Computed values

Se2F (P1) was studied in r2SCAN+rVV10, where its mean on site force constant (Se) equals 158 N/m and its mean on site force constant (F) equals 84 N/m.

TiCaF5 (C2/c) was studied in r2SCAN+U, where its mean on site force constant (Ca) equals 140 N/m, its mean on site force constant (Ti) equals 377 N/m and its mean on site force constant (F) equals 114 N/m.

Within r2SCAN+U, ZnCoSi2O6 (C2/c) is found to have a mean on site force constant (Zn) of 196 N/m, a mean on site force constant (Co) of 174 N/m, a mean on site force constant (Si) of 729 N/m and a mean on site force constant (O) of 331 N/m.

BiLaS3 (P21/m) was studied in r2SCAN+rVV10, where its mean on site force constant (La) equals 113 N/m, its mean on site force constant (Bi) equals 97 N/m and its mean on site force constant (S) equals 84 N/m.

Sn2Ba3S7 (P21/c) was studied in r2SCAN+rVV10, where its mean on site force constant (Ba) equals 64 N/m, its mean on site force constant (Sn) equals 246 N/m and its mean on site force constant (S) equals 106 N/m.

Within r²SCAN, Bi3InMo2O12 (C2/c) is found to have a mean on site force constant (Bi) of 184 N/m, a mean on site force constant (In) of 234 N/m, a mean on site force constant (Mo) of 890 N/m and a mean on site force constant (O) of 208 N/m.

Within r2SCAN+U+rVV10, Mn3CaCl8 (R-3m) is found to have a mean on site force constant (Ca) of 113 N/m, a mean on site force constant (Mn) of 85 N/m and a mean on site force constant (Cl) of 70 N/m.

Within r2SCAN+U, Cr2P3O11 (C2/c) is found to have a mean on site force constant (Cr) of 392 N/m, a mean on site force constant (P) of 901 N/m and a mean on site force constant (O) of 351 N/m.

Within r²SCAN, SrScRuO6 (P312) is found to have a mean on site force constant (Sr) of 83 N/m, a mean on site force constant (Sc) of 199 N/m, a mean on site force constant (Ru) of 589 N/m and a mean on site force constant (O) of 181 N/m.

Within r²SCAN, Ag3Sb (Pmmn) is found to have a mean on site force constant (Ag) of 45 N/m and a mean on site force constant (Sb) of 68 N/m.

Within r²SCAN, CsKCl2O8 (R-3m) is found to have a mean on site force constant (Cs) of 26 N/m, a mean on site force constant (K) of 39 N/m, a mean on site force constant (Cl) of 1325 N/m and a mean on site force constant (O) of 345 N/m.

Ca9In3O2 (C2/m) was studied in r²SCAN, where its mean on site force constant (Ca) equals 68 N/m, its mean on site force constant (In) equals 49 N/m and its mean on site force constant (O) equals 89 N/m.

Within r²SCAN, AlCmO3 (R-3c) is found to have a mean on site force constant (Al) of 320 N/m, a mean on site force constant (Cm) of 202 N/m and a mean on site force constant (O) of 215 N/m.

Within r2SCAN+rVV10, AuCN (P6mm) is found to have a mean on site force constant (Au) of 217 N/m, a mean on site force constant (C) of 765 N/m and a mean on site force constant (N) of 736 N/m.

Hf2Gd2O5S2 (I4/mmm) was studied in r²SCAN, where its mean on site force constant (Gd) equals 150 N/m, its mean on site force constant (Hf) equals 434 N/m, its mean on site force constant (O) equals 210 N/m and its mean on site force constant (S) equals 113 N/m.

apatite-type La3Ba2Si3O12F was studied in r²SCAN, where its mean on site force constant (Ba) equals 119 N/m, its mean on site force constant (La) equals 184 N/m, its mean on site force constant (Si) equals 726 N/m, its mean on site force constant (O) equals 250 N/m and its mean on site force constant (F) equals 61 N/m.